DFT results

[r²SCAN] tetragonal In2Cu4MnSc (P4/mmm): 3d-projected local density of states at the Fermi level per eV per scandium atom = 0.73, 3d-projected local density of states at the Fermi level per eV per manganese atom = 0.44, 3d-projected local density of states at the Fermi level per eV per copper atom = 0.074, 5s-projected local density of states at the Fermi level per eV per indium atom = 0.028, 5p-projected local density of states at the Fermi level per eV per indium atom = 0.29
[r²SCAN] orthorhombic TaMnBaN3 (Fddd): density = 7.82 g/cm3, energy relative to competing phases = 5 meV per atom, cohesive energy = 5.70 eV atom⁻¹